Calculated properties

| crystal | space group | case | theory | remark | result |
|---|---|---|---|---|---|
| Os₃Zn/Al₂O₃ | - | - | r²SCAN | a learned potential made the glass; this method failed a lab check: effective work function on HfO₂ | effective work function 4.312 eV |
| rhodium silicide Rh₂Si | Pnma, no. 62 | - | r²SCAN | - | elastic stiffness C44 96.2 GPa; elastic stiffness C55 88.2 GPa; elastic stiffness C66 137 GPa |
| intermetallic Sc₄RuRh | I422, no. 97 | pressure: 4 GPa | r²SCAN | - | incompressibility 114 GPa |
| BaSi₆N₈O | Imm2, no. 44 | pressure: 6 GPa | GGA-PBEsol | - | minimum optical phonon frequency ω_min at the Γ point (imaginary modes negative) 61.89 cm^-1; average ε_∞ 4.300; polarization-averaged long-wavelength refractive index 2.074 |